Simulation summary

We ran r2SCAN+rVV10 on KNaSe (P4/nmm) and found that its conventional cell volume (6 atoms) is 169.1 Å³.
When bcc Si (Im-3m) is calculated with optB88-vdW, the conventional cell volume is 31.66 Å³, the number of atoms in the cell is 2 and the volume per atom is 15.83 Å³.
We ran r2SCAN on USeS (No. 71) and found that its conventional cell volume (Z = 4) is 285.0 Å³.
When KNO (No. 12) is calculated with HSE06+D3, the conventional cell volume is 184.6 Å³ and the number of formula units Z is 4.
When Cd3Mg3SeTe5 (No. 8) is calculated with MACE-MPA-0+D3(BJ) (machine-learned potential), the conventional cell volume is 792.3 Å³ and the number of formula units Z is 2.
We ran r2SCAN on B3O3N (R32) and found that its conventional cell volume (hexagonal axes, Z = 3) is 200.1 Å³.
We ran PET-OMat-S+D3(BJ) (machine-learned potential) on CuBS2 (No. 122) and found that its conventional cell volume is 219.6 Å³ and its number of atoms in the cell is 16.
We ran r2SCAN on SnAu (No. 123) and found that its conventional cell volume is 43.67 Å³, its number of atoms in the cell is 2 and its volume per atom is 21.83 Å³.
We ran PBEsol on pyrolusite (manganese(IV) oxide) and found that its conventional cell volume (6 atoms) is 54.04 Å³.
We ran r2SCAN on Ag5NaF6 (No. 12) and found that its conventional cell volume (24 atoms) is 338.6 Å³ and its volume per atom is 14.11 Å³.
We ran PBEsol on Al3CuNi4 (No. 123) and found that its conventional cell volume is 91.80 Å³ and its number of formula units Z is 1.
We ran r2SCAN on In2AgPt3 (No. 123) and found that its conventional cell volume is 103.0 Å³ and its number of atoms in the cell is 6.
We ran r2SCAN+rVV10 on CaRbHF2 (No. 123) and found that its conventional cell volume (Z = 1) is 87.20 Å³.
When In2SrS2Se2 (No. 66) is calculated with r2SCAN, the conventional cell volume (28 atoms) is 783.9 Å³.
When Cu2SrSiTe4 (No. 23) is calculated with optB88-vdW, the conventional cell volume (16 atoms) is 477.5 Å³.
We ran WC on beta-Ga2O3 (C2/m) and found that its conventional cell volume (20 atoms) is 214.5 Å³ and its volume per atom is 10.73 Å³.